First-principles data

Q: What does SevenNet-l3i5 (machine-learned potential) give for Ni1 Pd2 Si4 in No. 166?
A: The volume of the unit cell (hexagonal axes) is 312.1 Å³ and the number of formula units Z is 3.

Q: What does hybrid DFT (HSE06) give for Sr2ZrTiO6 in Fm-3m?
A: The volume of the unit cell is 517.0 Å³ and the number of formula units Z is 4.

Task: estimate the DFT (PBEsol) result for Cs1 O8 P2 Ta1 in No. 12.
Answer: volume of the unit cell (24 atoms) 406.5 Å³

Q: What does DFT (r2SCAN) give for Ag1 Ga1 Y2 in No. 225?
A: The volume of the unit cell (16 atoms) is 375.2 Å³.

Q: What does r²SCAN+rVV10 give for Ta2VO6 in P42/mnm?
A: The volume of the unit cell (Z = 2) is 205.9 Å³.

Task: estimate the PET-MAD-S 1.6 (machine-learned potential) result for Mg2 Pt1 Sn1 Sr1 in No. 42.
Answer: volume of the unit cell (20 atoms) 493.2 Å³

Q: What does GFN1-xTB (tight binding) give for wurtzite gallium(III) arsenide?
A: The volume of the unit cell is 96.27 Å³ and the number of formula units Z is 2.

Task: estimate the DFT (PBE) result for BST50 in No. 160.
Answer: volume of the unit cell (hexagonal axes) 388.0 Å³ and number of atoms in the cell 30

Q: What does DFT (r2SCAN) give for Nb1 Ru1 Zr3 in No. 160?
A: The volume of the unit cell (hexagonal axes) is 293.9 Å³ and the number of formula units Z is 3.

Task: estimate the DFT (r2SCAN) result for Cu1 Pd8 in No. 139.
Answer: volume of the unit cell (18 atoms) 262.4 Å³

Task: estimate the PET-MAD-S 1.6 (machine-learned potential) result for Au1 Sc1 Sn1 in No. 187.
Answer: volume of the unit cell 62.34 Å³ and number of atoms in the cell 3

Task: estimate the DFT (r2SCAN) result for Pb2 Pd1 in No. 140.
Answer: volume of the unit cell (12 atoms) 283.6 Å³ and volume per atom 23.63 Å³

Task: estimate the hybrid DFT (HSE06) result for Lu1 Mg2 O6 Sb1 in No. 146.
Answer: volume of the unit cell (hexagonal axes) 344.1 Å³, number of atoms in the cell 30 and volume per atom 11.47 Å³

Q: What does CHGNet 0.3.0 (machine-learned potential) give for yttrium cobaltite in No. 167?
A: The volume of the unit cell (hexagonal axes, 30 atoms) is 322.3 Å³.

Task: estimate the DFT (r2SCAN) result for Ga1 Pb1 Si1 Y1 in No. 123.
Answer: volume of the unit cell 177.7 Å³ and number of formula units Z 2

Q: What does DFT (r2SCAN) give for Fe2 Mn1 Ru1 in No. 123?
A: The volume of the unit cell is 50.88 Å³ and the number of atoms in the cell is 4.

Q: What does SevenNet-0 (machine-learned potential) give for Br1 Mn2 P1 in No. 166 (remark: not the ground state)?
A: The volume of the unit cell (hexagonal axes) is 233.1 Å³ and the number of atoms in the cell is 12.

Task: estimate the r²SCAN+rVV10 result for BaAuC6 in Pmm2.
Answer: volume of the unit cell 448.3 Å³ and number of formula units Z 4

Q: What does DFT (r2SCAN) give for Ag2 Ga4 Hg1 La2 Zn1 in No. 21?
A: The volume of the unit cell is 419.8 Å³, the number of formula units Z is 2 and the volume per atom is 20.99 Å³.

Task: estimate the DFT (r2SCAN) result for LiCu2O3 in Pmmn.
Answer: volume of the unit cell (Z = 2) 115.7 Å³ and volume per atom 9.640 Å³

Task: estimate the DFT (PBEsol) result for Al3PAs2 in Imm2.
Answer: volume of the unit cell 264.8 Å³ and number of formula units Z 2

Q: What does DFT (r2SCAN) give for Al2 B1 N2 P1 in No. 44?
A: The volume of the unit cell (Z = 2) is 133.6 Å³.

Task: estimate the GFN1-xTB (tight binding) result for W2Zr2Se7Te in P3m1 (remark: doubtful: it relaxed to a cell whose proportions differ from the given one's by over 8%).
Answer: volume of the unit cell 256.6 Å³ and number of formula units Z 1

Q: What does rVV10 give for Hf1 Se10 Zr4 in No. 12?
A: The volume of the unit cell is 779.6 Å³ and the number of formula units Z is 2.